First-principles data

Calculations on MgTaIrPt in Cm with DFT (r2SCAN) yield a cell volume V of 393.4 Å³ and a number of formula units Z of 6.
With DFT-PBE, we obtain for PrO2 in Fm-3m a cell volume V (Z = 4) of 187.2 Å³.
With r2SCAN+rVV10, we obtain for Y2ScN3 in P-3m1 a cell volume V (6 atoms) of 80.82 Å³.
With DFT (r2SCAN), we obtain for Zr$_2$SiN$_4$ in Pnma a cell volume V of 342.4 Å³ and a number of atoms in the cell of 28.
With DFT-PBEsol, we obtain for BaAsO$_3$ in Fm-3m a cell volume V (40 atoms) of 517.1 Å³.
Calculations on Cs$_3$TaSe$_4$ in I-42m with rSCAN yield a cell volume V of 825.6 Å³ and a number of atoms in the cell of 16.
Calculations on Sn$_2$Cd$_2$SeTe$_3$ in Pm with SevenNet-0 (machine-learned potential) yield a cell volume V (8 atoms) of 272.9 Å³.
With MACE-MPA-0 (machine-learned potential), we obtain for CrFeGa$_2$ in P4/mmm a cell volume V of 53.92 Å³, a number of atoms in the cell of 4 and a volume per atom of 13.48 Å³.
With DFT-PBEsol, we obtain for fluorite-type SnO2 in Fm-3m a cell volume V of 131.9 Å³ and a number of atoms in the cell of 12.
With OFR2, we obtain for Zr5Mo2 in I4/mmm a cell volume V (14 atoms) of 282.5 Å³.
Calculations on YHfGe in P4/nmm with WC yield a cell volume V of 133.2 Å³ and a number of formula units Z of 2.
Calculations on SrPtAl in Pnma with DFT (r2SCAN) yield a cell volume V (Z = 4) of 272.4 Å³.